Simulation summary

Crystal; Symmetry; Functional; Remark; Result
monoclinic Bi2 Co2 O5; #7; r²SCAN+U+rVV10; -; "cell volume 262.3 Å³; number of atoms in the cell 18"
cubic Hg2 O1; #224; DFT-PBEsol; -; "cell volume V 136.4 Å³; number of formula units Z 2"
tetragonal Pt1 Ru1 Ta2; #139; DFT-r2SCAN; -; "unit-cell volume 127.4 Å³; number of atoms in the cell 8"
cubic Co1 Cu4 Ta1; #216; DFT-r2SCAN; doubtful: a missing or small moment may come from starting with too little spin, or none; unit-cell volume (24 atoms) 292.1 Å³